Simulation summary

Formula	Space group	Theory	Share of the lattice thermal conductivity that is tunnelling between modes at 300 K by the Boltzmann equation in r2SCAN [%]	Ratio of the best direction's lattice thermal conductivity to the worst's at 300 K by the Boltzmann equation in r2SCAN	Lattice thermal conductivity in its worst direction at 300 K by the Boltzmann equation in r2SCAN [W/(m K)]	Mean width of the phonons, as a share of their frequency, at 300 K by the Boltzmann equation in r2SCAN [%]	Mean lattice thermal conductivity in r2SCAN with dispersion forces at 300 K [W/(m K)]
MgCdSe2	P-4m2	Boltzmann equation in r2SCAN+rVV10	0.95	1.20	6.02	1.24	6.82